First-principles data

Q: What does rigid-ion Morse (force field) give for scheelite-type zirconium germanate?
A: The lowest optical phonon at the zone centre (negative if imaginary) is 165.9 cm⁻¹.

Q: What does MACE-MPA-0 (machine-learned potential) give for Cd₇Se₆Te (space group No. 160)?
A: The lowest optical phonon at the zone centre (negative if imaginary) is 17.41 cm⁻¹.

Task: estimate the PBEsol+SOC result for NbPd (space group No. 129).
Answer: lowest optical phonon at the zone centre (negative if imaginary) 136.1 cm⁻¹

Task: estimate the hybrid DFT (HSE06) result for HgZn₅S₄Te₂ (space group No. 146).
Answer: lowest optical phonon at the zone centre (negative if imaginary) 42.61 cm⁻¹

Q: What does DFT (PBEsol) give for Rh2AgIn (space group P4/mmm)?
A: The lowest optical phonon at the zone centre (negative if imaginary) is 142.1 cm⁻¹.

Q: What does HSE06+D3(BJ) give for InSbS₃ (space group No. 12) ((100) in-plane biaxial strain of +1%)?
A: The lowest optical phonon at the zone centre (negative if imaginary) is -36.91 cm⁻¹.

Q: What does hybrid DFT (HSE06) give for Na₂MoO₂S₂ (space group No. 15)?
A: The lowest optical phonon at the zone centre (negative if imaginary) is 49.46 cm⁻¹.

Task: estimate the DFT (r2SCAN) result for Rb₂LuAgCl₆ (space group No. 225).
Answer: lowest optical phonon at the zone centre (negative if imaginary) -46.19 cm⁻¹

Q: What does hybrid DFT (HSE06) give for KLiTl₂O₂ (space group No. 8)?
A: The lowest optical phonon at the zone centre (negative if imaginary) is 51.34 cm⁻¹.

Task: estimate the DFT (r2SCAN) result for CdLa₂SiO₆ (space group No. 148).
Answer: lowest optical phonon at the zone centre (negative if imaginary) 89.14 cm⁻¹

Q: What does PET-OMAD-S (machine-learned potential) give for ZnGa2SnN4 (space group Pm)?
A: The lowest optical phonon at the zone centre (negative if imaginary) is 99.55 cm⁻¹.

Q: What does DFT (r2SCAN) give for YIn₂GaO₆ (space group No. 187)?
A: The lowest optical phonon at the zone centre (negative if imaginary) is -49.36 cm⁻¹.

Q: What does r2SCAN+D3(BJ) give for Sr₂TeBr₂ (space group No. 166) (+0.75% uniaxial deformation along [0001])?
A: The lowest optical phonon at the zone centre (negative if imaginary) is 54.43 cm⁻¹.

Task: estimate the vdW-DF-cx result for ZrIrGe (space group No. 187).
Answer: lowest optical phonon at the zone centre (negative if imaginary) 113.1 cm⁻¹

Task: estimate the DFT (r2SCAN) result for Cs₂SCl₄IBr (space group No. 107).
Answer: lowest optical phonon at the zone centre (negative if imaginary) 38.25 cm⁻¹, mean electronic relative permittivity 4.014 and long-wavelength refractive index (mean over directions) 2.003

Task: estimate the PET-OMat-S (machine-learned potential) result for NiTi (space group No. 11) (sheared by +2.4% between the [100] and [010] axes).
Answer: lowest optical phonon at the zone centre (negative if imaginary) 147.4 cm⁻¹

Task: estimate the DFT (r2SCAN) result for TiNiGa (space group No. 189) ((10-10) in-plane biaxial strain of +1%).
Answer: lowest optical phonon at the zone centre (negative if imaginary) 129.9 cm⁻¹

Task: estimate the DFT (PBEsol) result for tin tetrafluoride (space group No. 109).
Answer: lowest optical phonon at the zone centre (negative if imaginary) 52.14 cm⁻¹, mean electronic relative permittivity 2.388, long-wavelength refractive index (mean over directions) 1.545 and birefringence (extraordinary less ordinary index) -0.061

Task: estimate the HISS result for LiLuSTe (space group No. 156).
Answer: lowest optical phonon at the zone centre (negative if imaginary) 90.09 cm⁻¹

Q: What does MACE-MPA-0 (machine-learned potential) give for TiSiO4 (space group I-4)?
A: The lowest optical phonon at the zone centre (negative if imaginary) is 76.92 cm⁻¹.

Task: estimate the MACE-MPA-0 (machine-learned potential) result for ZrPtGe (space group No. 189).
Answer: lowest optical phonon at the zone centre (negative if imaginary) 46.14 cm⁻¹

Q: What does PET-MAD-S 1.6 (machine-learned potential) give for RuTi3CN (space group Amm2)?
A: The lowest optical phonon at the zone centre (negative if imaginary) is 50.13 cm⁻¹.

Q: What does HSE06+D3(BJ) give for HgO (space group P3221)?
A: The lowest optical phonon at the zone centre (negative if imaginary) is 39.50 cm⁻¹.

Q: What does PBEsol+D3 give for SiSSe (space group No. 46) (remark: doubtful: it relaxed to a cell whose proportions differ from the given one's by over 8%)?
A: The lowest optical phonon at the zone centre (negative if imaginary) is 71.57 cm⁻¹.

Task: estimate the GFN1-xTB (tight binding) result for In₅NP₃As (space group No. 44) (-3% uniaxial deformation along [100]).
Answer: lowest optical phonon at the zone centre (negative if imaginary) 20.92 cm⁻¹

Q: What does PET-OMat-S (machine-learned potential) give for In2TiF6 (space group C2/m)?
A: The lowest optical phonon at the zone centre (negative if imaginary) is 34.52 cm⁻¹.

Q: What does MACE-MPA-0 (machine-learned potential) give for Sb₂Te₂Se (space group No. 71)?
A: The lowest optical phonon at the zone centre (negative if imaginary) is -69.61 cm⁻¹.

Q: What does r2SCAN+D3(BJ) give for ScSeF (space group C2/m) (+0.75% biaxial strain in the (001) plane)?
A: The lowest optical phonon at the zone centre (negative if imaginary) is 89.22 cm⁻¹.

Task: estimate the optB88-vdW result for Sn₄Se₃Te (space group No. 166) ((0001) in-plane biaxial strain of +1.5%).
Answer: lowest optical phonon at the zone centre (negative if imaginary) -65.34 cm⁻¹

Q: What does DFT (PBEsol) give for ZnCdSSe (space group No. 8) (ε_biax = +1% in the (001) plane, all other strains zero)?
A: The lowest optical phonon at the zone centre (negative if imaginary) is 42.56 cm⁻¹.

Task: estimate the MACE-MPA-0+D3(BJ) (machine-learned potential) result for BiSb3S4Te2 (space group Cm) (+2% uniaxial strain along [010]).
Answer: lowest optical phonon at the zone centre (negative if imaginary) 43.95 cm⁻¹

Q: What does MACE-MPA-0 (machine-learned potential) give for Au₂CuSn (space group No. 6)?
A: The lowest optical phonon at the zone centre (negative if imaginary) is 39.45 cm⁻¹.